Computed values

- 4H-SiC, Al_Si-Si_C complex: HSE06 (remark: Al_Si–Si_C(+5) may not be converged) magnetic moment (q = +5) 0 μ_B
- cubic Sc2O3 (Ia-3, cubic), Al_Sc-Zr_Sc complex: HSE06 magnetic moment (q = +1) 0 μ_B, magnetic moment (q = 0) 1 μ_B, magnetic moment (q = -1) 0 μ_B
- InGaZnO4 (P2/m, monoclinic), F_O-Sn_Ga complex, ordered mixed crystal: HSE06 magnetic moment (q = +2) 0 μ_B, magnetic moment (q = 0) 0 μ_B
- alpha-quartz SiO2, Hf_Si-S_O complex: HSE06 (remark: some electrons of Hf_Si–S_O(-2) may be the host's own; the host may rearrange around Hf_Si–S_O(-2)) magnetic moment (q = -2) 0 μ_B
- monoclinic ZrO2, C_O-Hf_Zr complex: HSE06 (remark: C_O–Hf_Zr(+6) may not be converged) magnetic moment (q = +6) 0 μ_B
- monoclinic HfO2 (P2_1/c, monoclinic), In_Hf-Si_Hf complex: HSE06 (remark: some electrons of In_Hf–Si_Hf(-3) may be the host's own) magnetic moment (q = -3) 0 μ_B
- wurtzite GaN (P63mc), C on Ga's site next to C on Ga's site: HSE06 magnetic moment (q = +3) 1 μ_B, magnetic moment (q = +2) 0 μ_B, magnetic moment (q = +1) 1 μ_B, magnetic moment (q = 0) 0 μ_B, magnetic moment (q = -1) 1 μ_B, magnetic moment (q = -2) 0 μ_B
- C-type Y2O3, F_O-V_O complex: HSE06 magnetic moment (q = +3) 0 μ_B, magnetic moment (q = +2) 1 μ_B, magnetic moment (q = +1) 0 μ_B, magnetic moment (q = 0) 1 μ_B, magnetic moment (q = -2) 1 μ_B
- rock-salt MgO, F_O-V_Mg complex: HSE06 magnetic moment (q = +1) 2 μ_B, magnetic moment (q = 0) 1 μ_B, magnetic moment (q = -1) 0 μ_B
- HfZrO4 (Pc, monoclinic), Sr_Hf center, ordered mixed crystal: HSE06 magnetic moment (q = 0) 0 μ_B, magnetic moment (q = -2) 0 μ_B
- diamond cubic Si (Fd-3m, cubic), Bi_Si-C_i complex: HSE06 magnetic moment (q = +1) 0 μ_B
- rutile SnO2, In_Sn center: HSE06 magnetic moment (q = +1) 2 μ_B, magnetic moment (q = 0) 1 μ_B, magnetic moment (q = -1) 0 μ_B